Formula; Symmetry; Functional; Result
Pt7Ag; Fm-3m; DFT-r2SCAN; "Pt 5d contribution to N(EF) in states per eV per Pt atom 1.34; Ag 4d contribution to N(EF) in states per eV per Ag atom 0.067"
Zr₄AuGa; P4/mcc; DFT-r2SCAN; "Zr 4d contribution to N(EF) in states per eV per Zr atom 1.32; Au 5d contribution to N(EF) in states per eV per Au atom 0.12; Ga 4s contribution to N(EF) in states per eV per Ga atom 0.053; Ga 4p contribution to N(EF) in states per eV per Ga atom 0.37"
LaFe₂SiB; I4mm; DFT-r2SCAN; "La 5d contribution to N(EF) in states per eV per La atom 0.88; La 4f contribution to N(EF) in states per eV per La atom 0.076; Fe 3d contribution to N(EF) in states per eV per Fe atom 0.62; Si 3p contribution to N(EF) in states per eV per Si atom 0.20; B 2p contribution to N(EF) in states per eV per B atom 0.11"
NbNi₂Zn; P4/mmm; DFT-r2SCAN; "Nb 4d contribution to N(EF) in states per eV per Nb atom 0.79; Ni 3d contribution to N(EF) in states per eV per Ni atom 0.56; Zn 3d contribution to N(EF) in states per eV per Zn atom 0.009"
Y₅Os₄Ge₁₀; P4/mbm; DFT-r2SCAN; "Y 4d contribution to N(EF) in states per eV per Y atom 0.42; Os 5d contribution to N(EF) in states per eV per Os atom 0.97; Ge 4s contribution to N(EF) in states per eV per Ge atom 0.039; Ge 4p contribution to N(EF) in states per eV per Ge atom 0.32"
BaNi₂Al₉; P6/mmm; DFT-r2SCAN; "Ba 5d contribution to N(EF) in states per eV per Ba atom 0.63; Ni 3d contribution to N(EF) in states per eV per Ni atom 0.32; Al 3p contribution to N(EF) in states per eV per Al atom 0.17"
MnPt₃; Cmmm; DFT-r2SCAN; "Mn 3d contribution to N(EF) in states per eV per Mn atom 0.19; Pt 5d contribution to N(EF) in states per eV per Pt atom 0.87"
MnRh₆Ir; P4/mmm; DFT-r2SCAN; "Mn 3d contribution to N(EF) in states per eV per Mn atom 0.43; Rh 4d contribution to N(EF) in states per eV per Rh atom 0.94; Ir 5d contribution to N(EF) in states per eV per Ir atom 1.20"
Y₂Ni₇P₄; Pmn2₁; DFT-r2SCAN; "Y 4d contribution to N(EF) in states per eV per Y atom 0.49; Ni 3d contribution to N(EF) in states per eV per Ni atom 0.61; P 3p contribution to N(EF) in states per eV per P atom 0.31"
Y₅AsS₄; Immm; DFT-r2SCAN; "Y 4d contribution to N(EF) in states per eV per Y atom 0.69; As 4s contribution to N(EF) in states per eV per As atom 0.005; As 4p contribution to N(EF) in states per eV per As atom 0.10; S 3p contribution to N(EF) in states per eV per S atom 0.071"
V₁₂IrSi₃; Pmmm; DFT-r2SCAN; "V 3d contribution to N(EF) in states per eV per V atom 1.08; Ir 5d contribution to N(EF) in states per eV per Ir atom 0.32; Si 3p contribution to N(EF) in states per eV per Si atom 0.15"
LaMg₆Ag₆; Immm; DFT-r2SCAN; "La 5d contribution to N(EF) in states per eV per La atom 2.27; La 4f contribution to N(EF) in states per eV per La atom 0.10; Ag 4d contribution to N(EF) in states per eV per Ag atom 0.050"
ZrAlSb₂; Amm2; DFT-r2SCAN; "Zr 4d contribution to N(EF) in states per eV per Zr atom 0.36; Al 3p contribution to N(EF) in states per eV per Al atom 0.14; Sb 5s contribution to N(EF) in states per eV per Sb atom 0.013; Sb 5p contribution to N(EF) in states per eV per Sb atom 0.24"
FeCu4Al5; P4/mmm; DFT-r2SCAN; "Fe 3d contribution to N(EF) in states per eV per Fe atom 0.33; Cu 3d contribution to N(EF) in states per eV per Cu atom 0.048; Al 3p contribution to N(EF) in states per eV per Al atom 0.13"
CeAgSn; P6₃mc; DFT-r2SCAN; "Ce 5d contribution to N(EF) in states per eV per Ce atom 0.055; Ce 4f contribution to N(EF) in states per eV per Ce atom 0.025; Ag 4d contribution to N(EF) in states per eV per Ag atom 0.006; Sn 5s contribution to N(EF) in states per eV per Sn atom 0.00; Sn 5p contribution to N(EF) in states per eV per Sn atom 0.024"
Pd₅In₂Sn; I4/mmm; DFT-r2SCAN; "Pd 4d contribution to N(EF) in states per eV per Pd atom 0.28; In 5s contribution to N(EF) in states per eV per In atom 0.071; In 5p contribution to N(EF) in states per eV per In atom 0.30; Sn 5s contribution to N(EF) in states per eV per Sn atom 0.10; Sn 5p contribution to N(EF) in states per eV per Sn atom 0.49"
Ti₅RuRh₄; P4/mmm; DFT-r2SCAN; "Ti 3d contribution to N(EF) in states per eV per Ti atom 1.13; Ru 4d contribution to N(EF) in states per eV per Ru atom 0.30; Rh 4d contribution to N(EF) in states per eV per Rh atom 0.73"
Y₅Ru₄Cu; P4/mmm; DFT-r2SCAN; "Y 4d contribution to N(EF) in states per eV per Y atom 0.41; Ru 4d contribution to N(EF) in states per eV per Ru atom 0.43; Cu 3d contribution to N(EF) in states per eV per Cu atom 0.091"
Pd8SiSb2; C2/m; DFT-r2SCAN; "Pd 4d contribution to N(EF) in states per eV per Pd atom 0.20; Si 3p contribution to N(EF) in states per eV per Si atom 0.23; Sb 5s contribution to N(EF) in states per eV per Sb atom 0.055; Sb 5p contribution to N(EF) in states per eV per Sb atom 0.37"
Sc₅Ga₂Ge₂; Cmce; DFT-r2SCAN; "Sc 3d contribution to N(EF) in states per eV per Sc atom 0.49; Ga 4s contribution to N(EF) in states per eV per Ga atom 0.008; Ga 4p contribution to N(EF) in states per eV per Ga atom 0.34; Ge 4s contribution to N(EF) in states per eV per Ge atom 0.007; Ge 4p contribution to N(EF) in states per eV per Ge atom 0.38"
Y₃Ag₄Al₂; C2/m; DFT-r2SCAN; "Y 4d contribution to N(EF) in states per eV per Y atom 0.89; Ag 4d contribution to N(EF) in states per eV per Ag atom 0.065; Al 3p contribution to N(EF) in states per eV per Al atom 0.69"
SrMgPt₂Ga₄; Amm2; DFT-r2SCAN; "Sr 4d contribution to N(EF) in states per eV per Sr atom 0.28; Pt 5d contribution to N(EF) in states per eV per Pt atom 0.17; Ga 4s contribution to N(EF) in states per eV per Ga atom 0.048; Ga 4p contribution to N(EF) in states per eV per Ga atom 0.34"
Ba₂Pt₄Zn₅; Fmmm; DFT-r2SCAN; "Ba 5d contribution to N(EF) in states per eV per Ba atom 0.43; Pt 5d contribution to N(EF) in states per eV per Pt atom 0.12; Zn 3d contribution to N(EF) in states per eV per Zn atom 0.006"
Sr₂MgRh₄Ge₃; P-4m2; DFT-r2SCAN; "Sr 4d contribution to N(EF) in states per eV per Sr atom 0.33; Rh 4d contribution to N(EF) in states per eV per Rh atom 0.38; Ge 4s contribution to N(EF) in states per eV per Ge atom 0.049; Ge 4p contribution to N(EF) in states per eV per Ge atom 0.35"
Cu₅As; Cmme; DFT-r2SCAN; "Cu 3d contribution to N(EF) in states per eV per Cu atom 0.089; As 4s contribution to N(EF) in states per eV per As atom 0.063; As 4p contribution to N(EF) in states per eV per As atom 0.36"
Mg₅RhPt₄; P4/mmm; DFT-r2SCAN; "Rh 4d contribution to N(EF) in states per eV per Rh atom 0.32; Pt 5d contribution to N(EF) in states per eV per Pt atom 0.26"
Hf2GaTe; Cmcm; r2SCAN+rVV10; "Hf 5d contribution to N(EF) in states per eV per Hf atom 0.48; Ga 4s contribution to N(EF) in states per eV per Ga atom 0.005; Ga 4p contribution to N(EF) in states per eV per Ga atom 0.094; Te 5s contribution to N(EF) in states per eV per Te atom 0.009; Te 5p contribution to N(EF) in states per eV per Te atom 0.065"
Fe5RhIr2; I4/mmm; DFT-r2SCAN; "Fe 3d contribution to N(EF) in states per eV per Fe atom 0.30; Rh 4d contribution to N(EF) in states per eV per Rh atom 0.16; Ir 5d contribution to N(EF) in states per eV per Ir atom 0.14"
ScPd₂Sb; Fm-3m; DFT-r2SCAN; "Sc 3d contribution to N(EF) in states per eV per Sc atom 0.60; Pd 4d contribution to N(EF) in states per eV per Pd atom 0.15; Sb 5s contribution to N(EF) in states per eV per Sb atom 0.033; Sb 5p contribution to N(EF) in states per eV per Sb atom 0.16"
CaNi₂Al₂; P4/nmm; DFT-r2SCAN; "Ca 3d contribution to N(EF) in states per eV per Ca atom 0.36; Ni 3d contribution to N(EF) in states per eV per Ni atom 0.55; Al 3p contribution to N(EF) in states per eV per Al atom 0.47"
Ba₄AlP₄; P4₂/nmc; r2SCAN+rVV10; "Ba 5d contribution to N(EF) in states per eV per Ba atom 0.26; Al 3p contribution to N(EF) in states per eV per Al atom 0.009; P 3p contribution to N(EF) in states per eV per P atom 1.41"
Sc₅Sb₂; Cmcm; DFT-r2SCAN; "Sc 3d contribution to N(EF) in states per eV per Sc atom 1.11; Sb 5s contribution to N(EF) in states per eV per Sb atom 0.005; Sb 5p contribution to N(EF) in states per eV per Sb atom 0.062"